Simulation summary

Calculations on Y3Ag4In2 [C2/m] with DFT (r2SCAN) yield a Re(ε) at 633 nm of -7.0 and an absorptive part ε2 of the complex permittivity for 633 nm light of 11.
With DFT (r2SCAN), we obtain for tetragonal TiFe6Al [P4/mmm, tetragonal] a Re(ε) at 633 nm of -3.7 and an absorptive part ε2 of the complex permittivity for 633 nm light of 25.
Calculations on hexagonal TbNiIn [P-62m, hexagonal] with DFT (r2SCAN) yield a Re(ε) at 633 nm of 2.4 and an absorptive part ε2 of the complex permittivity for 633 nm light of 20.
With DFT (r2SCAN), we obtain for tetragonal Pd3Zn2 [P4/mmm, tetragonal] a Re(ε) at 633 nm of -8.0 and an absorptive part ε2 of the complex permittivity for 633 nm light of 14.
With DFT (r2SCAN), we obtain for tetragonal ZrCo2B2 [I4/mmm, tetragonal] a Re(ε) at 633 nm of -1.4 and an absorptive part ε2 of the complex permittivity for 633 nm light of 25.
With DFT (r2SCAN), we obtain for hexagonal ZrAgSn [P6_3mc, hexagonal] a Re(ε) at 633 nm of 5.5 and an absorptive part ε2 of the complex permittivity for 633 nm light of 17.
With DFT (r2SCAN), we obtain for tetragonal La2Ni3CuSn4 [P-4m2, tetragonal] a Re(ε) at 633 nm of 2.1 and an absorptive part ε2 of the complex permittivity for 633 nm light of 13.
With DFT (r2SCAN), we obtain for Pd14AgSb [P4/mmm] a Re(ε) at 633 nm of -12 and an absorptive part ε2 of the complex permittivity for 633 nm light of 20.
With DFT (r2SCAN), we obtain for tetragonal BaCa2Zn3 [P4/mmm, tetragonal] a Re(ε) at 633 nm of -8.9 and an absorptive part ε2 of the complex permittivity for 633 nm light of 10.
Calculations on tetragonal ZrTa4Mn5 [P4/mmm, tetragonal] with DFT (r2SCAN) yield a Re(ε) at 633 nm of 18 and an absorptive part ε2 of the complex permittivity for 633 nm light of 35.
Calculations on Y4GeSb2As [P2/m] with r2SCAN+rVV10 yield a Re(ε) at 633 nm of 3.4 and an absorptive part ε2 of the complex permittivity for 633 nm light of 8.3.
With DFT (r2SCAN), we obtain for monoclinic Hf4ZrIn [C2/m, monoclinic] a Re(ε) at 633 nm of -2.9 and an absorptive part ε2 of the complex permittivity for 633 nm light of 20.
With DFT (r2SCAN), we obtain for EuS [Pm-3m] a Re(ε) at 633 nm of 5.3 and an absorptive part ε2 of the complex permittivity for 633 nm light of 0.73.
With r2SCAN+rVV10, we obtain for monoclinic Tl2Ag2Se3S [C2, monoclinic] a Re(ε) at 633 nm of 5.1 and an absorptive part ε2 of the complex permittivity for 633 nm light of 8.0.
Calculations on orthorhombic La2Ga3Ge [Fmmm, orthorhombic] with DFT (r2SCAN) yield a Re(ε) at 633 nm of -5.0 and an absorptive part ε2 of the complex permittivity for 633 nm light of 18.
Calculations on tetragonal Pd4CuZn3 [I4/mmm, tetragonal] with DFT (r2SCAN) yield a Re(ε) at 633 nm of -6.8 and an absorptive part ε2 of the complex permittivity for 633 nm light of 14.